Simulation summary

filled skutterudite LaFe4Sb12
functional: optB88-vdW
bulk modulus B0: 86 GPa
experiment: bulk modulus = 89 GPa (skutterudite, 298 K, 99% dense)

CsTl2F3 (Pmc21)
functional: r2SCAN+rVV10
distance to the convex hull: 35 meV atom⁻¹
atomisation energy per atom: 3.56 eV/atom
mass density: 7.15 g/cm³
formation energy with SOC: -2.147 eV/atom

Pd32B (Pm-3m), no spin
functional: DFT-r2SCAN
formation energy: 0.0 eV/atom

TiNb (P-3m1, #164), superlattice with a 4 + 4 repeat
functional: DFT (LDA)
density of states within about 0.4 eV of the Fermi energy: 1.436 states/eV per atom

Na3Ca3InP4(21-30) (P63mc, #186), Na (out of NaCa) termination above Ca, Na (out of NaInP), P, P, NaCa, P, InP (out of NaInP), Ca (out of NaCa) and NaCa
functional: DFT-r2SCAN
outward relaxation of surface Na atoms relative to the slab center: -0.14 Å

Ag3IrCl8 (C222, #21)
functional: DFT-HSE06
calculated bandgap: 0.0 eV

PbSn4Se5 (C2/m, #12)
functional: DFT (LDA)
calculated ε(lowest unoccupied) − ε(highest occupied): 0.000 eV

LaSc2 (C2/m, #12)
functional: DFT-r2SCAN
average atomic basin volume of lanthanum from Bader analysis: 34.5 Å³
average atomic basin volume of scandium from Bader analysis: 25.5 Å³